First-principles data

* Bi2 Nb6 Zn1 [#189]: mBEEF volume of the conventional unit cell 171.7 Å³, number of formula units Z 1
* Ni12Al3As [P4/mmm]: r2SCAN meta-GGA cell volume (Z = 1) 176.0 Å³